Calculated properties

According to DFT (r2SCAN), Pd4Se in No. 114 has an αV/3 at 100 K of 11.2 ppm/°C, an αV/3 at 200 K of 13.9 ppm/°C, an αV/3 at 300 K of 14.6 ppm/°C, an αV/3 at 400 K of 14.9 ppm/°C, an αV/3 at 500 K of 15.0 ppm/°C and an αV/3 at 700 K of 15.2 ppm/°C. According to r2SCAN+rVV10, UMgK2S4 in No. 10 has a Nv at 300 K of 1.4e+20 cm^-3, a separation of the two highest valence bands in the VBM spin channel of 0.46 eV and a separation of the valence-band edges of the two spin channels of 1.77 eV. At the BEEF-vdW level, LaSbAs2O8 in I-4 shows an effective mass of electrons of 0.71 m_e. According to r2SCAN+rVV10, NpSc3Rb3S8 in No. 166 has a separation of the two highest valence bands in the VBM spin channel of 0.22 eV. At the AM05 level, CuHg2GaSe4 in I-4 shows a lowest zone-centre optic mode frequency (negative when imaginary) of 25.20 cm^-1. According to DFT (r2SCAN), K3NaRh2O6 in C2/m has a ΔEf of -1.32 eV per atom. According to DFT (LDA), PtSiP2 in P-4m2 has a bulk modulus B0 of 130 GPa. According to DFT (r2SCAN), ZrZnN2 in No. 33 has a bulk modulus B0 of 143 GPa. At the r2SCAN with spin–orbit coupling level, Ga2CuIr2CoHf2 in No. 115 shows an orbital moment μL of Co for spins parallel to the c axis of 0.046 Bohr magnetons and a Co orbital moment for magnetization along the a axis of 0.047 Bohr magnetons. At the r2SCAN with spin–orbit coupling level, holes in the valence band of double perovskite barium indium tantalate shows a (PF/τ)_max (300 K) of 35 ×10¹⁰ W/(m K² s), a (PF/τ)_max (600 K) of 62 ×10¹⁰ W/(m K² s) and a (PF/τ)_max (900 K) of 75 ×10¹⁰ W/(m K² s). According to r2SCAN+U, CrP2O7 in No. 14 has an opposite-spin valence band edge below the VBM of 0.44 eV and an E_CBM(opposite spin) − E_CBM of 1.95 eV. According to r2SCAN+rVV10 with HSE06 band edges, Sr on the K site (SrK) in antifluorite potassium hexachloroplatinate in No. 225 (remark: further charges may be stable) has a zero-phonon line for hole capture in charge state 0 of 2.15 eV, a relaxation energy for hole capture in charge state 0 of 0.96 eV, a ⟨ħω⟩ (h⁺ capture, initial q = 0) of 26 meV, a lower limit on the Huang–Rhys factor for hole capture by a center of charge 0 of 36.8, a classical nonradiative hole-trapping barrier (defect charge 0 before capture) of 0.37 eV and a vertical emission energy for radiative hole capture by the 0 state of 1.19 eV. At the r2SCAN+rVV10 level, a BeTe (110) [F-43m]/RbSmS2 (0001) [R-3m] junction shows a work of separation of 0.16 J/m^2, a shortest nearest-neighbour distance across the interface of 3.61 Å and an interface dipole Δ of 1.37 eV. At the DFT (r2SCAN) level, FeThAsN in No. 129 shows a V/N of 18.1 Å³ per atom. At the r2SCAN+rVV10 level, TaNi2Te2 in Pnma shows a bulk modulus B0 of 54 GPa. According to DFT (r2SCAN), Mg2SnGeN4 in I-42m has a calculated density of 4.83 g/cm^3, a formation energy ΔEcp relative to the most competing phases of 54 meV per atom and an atomization energy per atom of 4.28 eV per atom.